When C4H12BKO12Sr (space group P1) is calculated with r2SCAN+rVV10 and r2SCAN (remark: signs depend on the cell's orientation), the piezoelectric polarisation per unit strain, e31 is -0.09 C/m2, the piezoelectric polarisation per unit strain, e32 is -0.14 C/m2, the piezoelectric polarisation per unit strain, e33 is -0.04 C/m2, the piezoelectric polarisation per unit strain, e34 is -0.11 C/m2, the piezoelectric polarisation per unit strain, e35 is 0.07 C/m2 and the piezoelectric polarisation per unit strain, e36 is -0.06 C/m2.
We ran r2SCAN+rVV10 and r2SCAN on Sn3GeS4 (space group Pm) (remark: signs depend on the cell's orientation) and found that its piezoelectric polarisation per unit strain, e31 is -0.16 C/m2, its piezoelectric polarisation per unit strain, e32 is -0.19 C/m2, its piezoelectric polarisation per unit strain, e33 is -0.48 C/m2 and its piezoelectric polarisation per unit strain, e35 is -0.07 C/m2.
When AlGa3N4 (space group Cm) is calculated with r2SCAN (remark: signs depend on the cell's orientation), the piezoelectric polarisation per unit strain, e31 is 0.50 C/m2, the piezoelectric polarisation per unit strain, e32 is -0.24 C/m2, the piezoelectric polarisation per unit strain, e33 is -0.28 C/m2 and the piezoelectric polarisation per unit strain, e35 is 0.10 C/m2.
We ran r2SCAN on InZnON (space group Pmc21) (remark: signs depend on the cell's orientation) and found that its piezoelectric polarisation per unit strain, e15 is -0.38 C/m2, its piezoelectric polarisation per unit strain, e24 is -0.56 C/m2, its piezoelectric polarisation per unit strain, e31 is -0.42 C/m2, its piezoelectric polarisation per unit strain, e32 is -0.47 C/m2 and its piezoelectric polarisation per unit strain, e33 is 1.26 C/m2.
We ran r2SCAN on α-cadmium sulfate (space group Pmn21) (remark: signs depend on the cell's orientation) and found that its piezoelectric polarisation per unit strain, e15 is -0.28 C/m2, its piezoelectric polarisation per unit strain, e24 is -0.05 C/m2, its piezoelectric polarisation per unit strain, e31 is -0.93 C/m2, its piezoelectric polarisation per unit strain, e32 is 0.95 C/m2 and its piezoelectric polarisation per unit strain, e33 is 1.16 C/m2.
When RuLaCa2O6 (space group Pc) is calculated with r2SCAN and HSE06 (remark: signs depend on the cell's orientation), the piezoelectric polarisation per unit strain, e31 is -0.13 C/m2, the piezoelectric polarisation per unit strain, e32 is 0.15 C/m2, the piezoelectric polarisation per unit strain, e33 is 0.04 C/m2 and the piezoelectric polarisation per unit strain, e35 is -0.26 C/m2.
When suolunite (Ca2Si2O5(OH)2·H2O) is calculated with r2SCAN (remark: signs depend on the cell's orientation), the piezoelectric polarisation per unit strain, e15 is -0.12 C/m2, the piezoelectric polarisation per unit strain, e24 is -0.11 C/m2, the piezoelectric polarisation per unit strain, e31 is -0.25 C/m2, the piezoelectric polarisation per unit strain, e32 is -0.32 C/m2 and the piezoelectric polarisation per unit strain, e33 is -0.82 C/m2.
When BiSbTeSe2 (space group R3m) is calculated with r2SCAN+rVV10 and r2SCAN (remark: signs depend on the cell's orientation), the piezoelectric polarisation per unit strain, e15 is 0.40 C/m2, the piezoelectric polarisation per unit strain, e22 is -0.22 C/m2, the piezoelectric polarisation per unit strain, e31 is 0.17 C/m2 and the piezoelectric polarisation per unit strain, e33 is 0.64 C/m2.
When SrTeS3 (space group Pna21) is calculated with r2SCAN+rVV10 and r2SCAN (remark: signs depend on the cell's orientation), the piezoelectric polarisation per unit strain, e15 is -0.20 C/m2, the piezoelectric polarisation per unit strain, e24 is -0.32 C/m2, the piezoelectric polarisation per unit strain, e31 is 0.09 C/m2, the piezoelectric polarisation per unit strain, e32 is -0.15 C/m2 and the piezoelectric polarisation per unit strain, e33 is -0.53 C/m2.
When TaSeO5 (space group P1) is calculated with r2SCAN (remark: signs depend on the cell's orientation), the piezoelectric polarisation per unit strain, e21 is -0.04 C/m2, the piezoelectric polarisation per unit strain, e22 is 0.22 C/m2, the piezoelectric polarisation per unit strain, e23 is -0.21 C/m2, the piezoelectric polarisation per unit strain, e24 is 0.03 C/m2, the piezoelectric polarisation per unit strain, e25 is -0.08 C/m2 and the piezoelectric polarisation per unit strain, e26 is -0.19 C/m2.
When BaSe3 (barium triselenide) (space group P-421m) is calculated with r2SCAN+rVV10 and r2SCAN (remark: signs depend on the cell's orientation), the piezoelectric polarisation per unit strain, e14 is -0.16 C/m2 and the piezoelectric polarisation per unit strain, e36 is -0.26 C/m2.
When Cu2Ca3SrO6 (space group Cm) is calculated with r2SCAN and HSE06 (remark: signs depend on the cell's orientation), the piezoelectric polarisation per unit strain, e11 is -0.14 C/m2, the piezoelectric polarisation per unit strain, e12 is -0.09 C/m2, the piezoelectric polarisation per unit strain, e13 is 0.09 C/m2, the piezoelectric polarisation per unit strain, e15 is -0.03 C/m2, the piezoelectric polarisation per unit strain, e24 is 0.04 C/m2 and the piezoelectric polarisation per unit strain, e26 is 0.19 C/m2.
When ZnBeS2 (space group Pna21) is calculated with r2SCAN (remark: signs depend on the cell's orientation), the piezoelectric polarisation per unit strain, e15 is 0.05 C/m2, the piezoelectric polarisation per unit strain, e24 is 0.03 C/m2, the piezoelectric polarisation per unit strain, e31 is 0.06 C/m2, the piezoelectric polarisation per unit strain, e32 is 0.07 C/m2 and the piezoelectric polarisation per unit strain, e33 is 0.01 C/m2.